DFT results

Calculations on GaAl3O6 (space group R3) with CHGNet 0.3.0 (machine-learned potential) yield a unit cell volume (hexagonal axes) of 271.0 Å³ and a number of formula units Z of 3.
With TM, we obtain for KCaClBr2 (space group Cmcm) a unit cell volume (20 atoms) of 594.1 Å³.
Calculations on Tb4ZnSi3 (space group Pmm2, No. 25) with r2SCAN yield a unit cell volume of 179.5 Å³ and a number of formula units Z of 1.
With Stillinger-Weber (force field), we obtain for Zn3Cd2HgS6 (space group Pm, No. 6) a unit cell volume (Z = 1) of 266.5 Å³ and a volume per atom of 22.21 Å³.
With r2SCAN, we obtain for TaPt2Si3 (space group Pmc21) a unit cell volume (Z = 2) of 183.3 Å³.
With MACE-MPA-0 (machine-learned potential), we obtain for MnFeCo6 (space group P4/mmm) a unit cell volume of 90.07 Å³, a number of formula units Z of 1 and a volume per atom of 11.26 Å³.
Calculations on NiRu3Al3 (space group Cm, No. 8) with PBE yield a unit cell volume (14 atoms) of 188.0 Å³ and a volume per atom of 13.43 Å³.
With rVV10, we obtain for TaMo3SeS5Te2 (space group Cm, No. 8) a unit cell volume of 509.9 Å³ and a number of atoms in the cell of 24.
Calculations on Rb4Al3InGa2 (space group Imm2, No. 44) with r2SCAN yield a unit cell volume (20 atoms) of 640.1 Å³.
Calculations on GeSi2 (space group P3m1) with r2SCAN yield a unit cell volume (Z = 4) of 251.3 Å³ and a volume per atom of 20.94 Å³.
With BEEF-vdW, we obtain for TaVSi2SbP (space group P4mm, No. 99) a unit cell volume of 95.84 Å³ and a number of atoms in the cell of 6.
With PET-OMAD-S (machine-learned potential), we obtain for PSb (space group R3m, No. 160) a unit cell volume (hexagonal axes, Z = 3) of 133.1 Å³.
Calculations on Hf4Se3S5 (space group P3m1) with r²SCAN+D3(BJ) yield a unit cell volume of 281.6 Å³, a number of formula units Z of 1 and a volume per atom of 23.47 Å³.
With vdW-DF-cx, we obtain for La2PBr2 (space group C2/m) a unit cell volume (10 atoms) of 310.1 Å³.
Calculations on Zr2TaNbGe2 (space group P-4m2, No. 115) with HSE06 yield a unit cell volume of 111.0 Å³ and a number of formula units Z of 1.
Calculations on Mg3NBi (space group Pm-3m, No. 221) with PET-OMAD-S (machine-learned potential) yield a unit cell volume (5 atoms) of 84.99 Å³.
With PBEsol, we obtain for Ba6Bi3O (space group Cmc21, No. 36) a unit cell volume of 1773 Å³ and a number of formula units Z of 4.
With Stillinger-Weber (force field), we obtain for Cd6S5Te (space group P1, No. 1) a unit cell volume (12 atoms) of 314.5 Å³.
Calculations on Sc2CuGa9 (space group P4/mmm, No. 123) with r2SCAN yield a unit cell volume of 197.3 Å³ and a number of atoms in the cell of 12.
Calculations on Ba2Mg6Ag3 (space group P-62m) with r2SCAN yield a unit cell volume of 306.7 Å³ and a number of formula units Z of 1.
With PBEsol, we obtain for Ga2In2As3Sb (space group Fmm2, No. 42) a unit cell volume of 857.7 Å³ and a number of formula units Z of 4.
Calculations on BaInBi (space group P3m1, No. 156) with r2SCAN yield a unit cell volume of 114.2 Å³, a number of formula units Z of 1 and a volume per atom of 38.07 Å³.
With HSE06+D3, we obtain for Bi4GeSe7 (space group P-3m1, No. 164) a unit cell volume (12 atoms) of 315.1 Å³.
Calculations on CrMoF7 (space group C2/c) with r²SCAN+U yield a unit cell volume of 540.0 Å³ and a number of formula units Z of 4.